Computed values

Crystal & Symmetry & System & Method & Result \\
\hline
B$_{2}$Ca$_{3}$S$_{6}$ & C2/c, monoclinic & n-type carriers & r2SCAN+SOC & Seebeck coefficient at 900 K (doping 1e+18 per cm³) -756 μV/K; Seebeck coefficient at 900 K (doping 1e+19 per cm³) -558 μV/K; Seebeck coefficient at 900 K (doping 1e+20 per cm³) -360 μV/K; Seebeck coefficient at 900 K (doping 1e+21 per cm³) -165 μV/K \\
LaRu2SbN & Cmcm & - & r²SCAN & quadrupole coupling size (Ru) 43.1 MHz; highest NQR line (Ru) 12.6 MHz; field gradient Vzz (Sb) 4.34 ×10²¹ V/m²; field gradient's asymmetry (Sb) 0.39; quadrupole coupling size (Sb) 57.0 MHz; highest NQR line (Sb) 16.6 MHz \\